Calculated properties

PBEsol + SOC run on Pd5Au2In (space group I4/mmm) finished: resistivity at 300 K (a) = 8.5 μΩ cm, resistivity at 300 K (c) = 17 μΩ cm
PBEsol run on Cu3FeS4 (space group I-42m) finished: resistivity at 300 K (a) = 61 μΩ cm, resistivity at 300 K (c) = 56 μΩ cm
r2SCAN run on Sc3Ni2Ga (space group P4/mmm) finished: resistivity at 300 K (a) = 19 μΩ cm, resistivity at 300 K (c) = 40 μΩ cm
PBEsol + SOC run on HfPdPtAu (space group I-4m2) finished: resistivity at 300 K (a) = 11 μΩ cm, resistivity at 300 K (c) = 6.5 μΩ cm